Computed values

Task: estimate the r2SCAN result for Ba2Pt3RuO12 (space group R-3m).
Answer: quadrupole coupling size (Ru) 33.8 MHz and highest NQR line (Ru) 10.2 MHz

Task: estimate the r2SCAN result for Be2PtZr2 (space group P4/mbm, tetragonal).
Answer: quadrupole coupling size (Be) 0.114 MHz and highest NQR line (Be) 0.060 MHz